First-principles data

diamond cubic Si, O interstitial defect neighboring substitutional Te (O$_\text{i}$–Te$_\text{Si}$) / r2SCAN / (2+/+) thermodynamic transition level above the valence band edge: 0.45 eV / (+/0) thermodynamic transition level above the valence band edge: 0.72 eV
ScAg$_2$Au$_8$ (space group #12) / r2SCAN / L* (CIELAB colour): 83 / CIELAB a* (+ red, − green): 3 / CIELAB b*: 9 / C*$_{ab}$: 10